| Formula | Space group | System | Theory | Remark | Result |
|---|---|---|---|---|---|
| ordered Cd₀.₅Hg₀.₅Se₀.₇₅Te₀.₂₅ | Pm | - | LDA | - | shear modulus (Hill average) 14.16 GPa; Young's modulus (Hill average) 38.99 GPa; Poisson's ratio (Hill average) 0.377; longitudinal speed of sound in a polycrystal 3.193 km/s; transverse speed of sound in a polycrystal 1.420 km/s; elastic Debye temperature 154.8 K |
| ordered Cd₀.₅Zn₀.₅Se₀.₂₅Te₀.₇₅ | P4̄m2 | - | HSE06 | - | formation energy -0.6 eV/atom |
| ZrRu2IrB | P4/mmm | - | r2SCAN | - | colour CIELAB (L*) 74; colour CIELAB (a*) 2; colour CIELAB (b*) -8; colour CIELAB (C*) 8 |
| Sr₂V₂O₇ | C2/m | vanadium monovacancy (v_V), in the growth that favours it most | r²SCAN with HSE06 band edges | - | formation energy with Fermi level in mid gap 5.51 eV |
| Y₂Ni₂Ag | Cmmm | - | r2SCAN | - | bulk modulus 83 GPa |
| YMg(100)/BaCu₂O₂(001) stack | - | - | r²SCAN+rVV10 | - | shortest distance across 2.07 Å; interface dipole 1.49 eV |
| Hf₆IrTe₂ | P6̄2m | 193Ir Mössbauer spectrum | r2SCAN | - | isomer shift against Ir metal (Ir) 2.47 mm/s |
| Li2Ti3O7 | P21/m | electrons | r²SCAN+SOC | - | Seebeck coefficient at 300 K (doping 1e+18 per cm³) -665 μV/K; Seebeck coefficient at 300 K (doping 1e+19 per cm³) -467 μV/K; Seebeck coefficient at 300 K (doping 1e+20 per cm³) -269 μV/K; Seebeck coefficient at 300 K (doping 1e+21 per cm³) -90 μV/K |
| ZrAg₂Zn | P4mm | - | r2SCAN | - | mean Bader charge (Zr) 1.14 e; mean Bader charge (Ag) -0.39 e; mean Bader charge (Zn) -0.36 e |
| Y₄AuZn₂Al | R3̄m | - | PBEsol | - | lowest optical phonon at the zone centre (negative if imaginary) 59.11 cm⁻¹; resistivity from phonons at 300 K (in the basal plane) 56.66 μΩ cm; resistivity from phonons at 300 K (along c) 70.48 μΩ cm; electron-phonon coupling constant λ 0.557; electrons' mean free path at 300 K 3.266 nm |
| B₇Bi₃As₂Sb₂ | R3m | - | TASK | - | calculated band gap 0.3 eV |
| GaAs₁₋ₓSbₓ (x = 0.6875)/Al₀.₈₇₅Ga₀.₁₂₅As₀.₄₃₇₅Sb₀.₅₆₂₅ heterojunction, pseudomorphic on GaAs₀.₃₁₂₅Sb₀.₆₈₇₅(001) | - | - | HSE06+SOC | - | electron barrier from the first layer into the second 0.395 eV; hole barrier from the first layer into the second 0.471 eV; calculated first layer's gap 0.605 eV; calculated second layer's gap 1.47 eV |
| KHgSb | P6₃/mmc | - | r²SCAN+rVV10 | - | elastic constant (C11) 80.8 GPa; elastic constant (C12) 33.2 GPa; elastic constant (C13) 9.5 GPa; elastic constant (C33) 22.4 GPa; elastic constant (C44) 12.0 GPa |
| AgReCl6 | C2/m | - | r²SCAN+rVV10 | - | electron mass (along b) 7.1 m_e; electron mass (at 17° from c) 11 m_e; electron mass (at 17° from the normal to the bc plane) 20 m_e |
| BaCo₂Ga₆Al₃ | P6/mmm | - | r2SCAN | - | field gradient Vzz (Al) -6.20 ×10²¹ V/m²; field gradient's asymmetry (Al) 0.30; quadrupole coupling size (Al) 22.0 MHz; highest NQR line (Al) 6.49 MHz |
| Mn | Cmcm | - | r2SCAN | - | nearest neighbours (Mn–Mn) 2.69 Å |
| Ba3CaP2Cl2 | Cm | - | r²SCAN+rVV10 | - | energy above hull 31 meV/atom; cohesive energy 4.29 eV/atom; density 3.75 g/cm³ |
| TiCo₂Ga₅ | I4/mmm | - | r2SCAN | - | states at the Fermi level per eV per atom of its element (Ti 3d) 1.23; states at the Fermi level per eV per atom of its element (Co 3d) 0.84; states at the Fermi level per eV per atom of its element (Ga 4s) 0.015; states at the Fermi level per eV per atom of its element (Ga 4p) 0.13 |
| SrMg₂Zr₂O₇ | Imm2 | - | DD-RSH-CAM | - | calculated smallest direct gap 7.024 eV |
| Ge₇F₁₆ | Cc | - | r²SCAN+rVV10 | - | bulk modulus 24 GPa |
| D019 Fe₃Ge | P6₃/mmc | - | r2SCAN | without LO-TO splitting | highest zone-center phonon 292 cm-1 |
| Ag2GaSn | P4/mmm | - | r2SCAN | - | states at the Fermi level per eV per atom of its element (Ag 4d) 0.050; states at the Fermi level per eV per atom of its element (Ga 4s) 0.13; states at the Fermi level per eV per atom of its element (Ga 4p) 0.32; states at the Fermi level per eV per atom of its element (Sn 5s) 0.083; states at the Fermi level per eV per atom of its element (Sn 5p) 0.39 |
| BiIn₂IrO₈ | Cmmm | at 300 K | r2SCAN | - | frequency below which heat is carried in 100 nm grains (50%) 92 cm-1; frequency below which heat is carried in 100 nm grains (90%) 208 cm-1 |
| TiNb₃O₆ | R3̄ | holes | HSE06+SOC | - | Seebeck coefficient at 300 K (doping 1e+18 per cm³) 664 μV/K; Seebeck coefficient at 300 K (doping 1e+19 per cm³) 466 μV/K; Seebeck coefficient at 300 K (doping 1e+20 per cm³) 270 μV/K; Seebeck coefficient at 300 K (doping 1e+21 per cm³) 93 μV/K |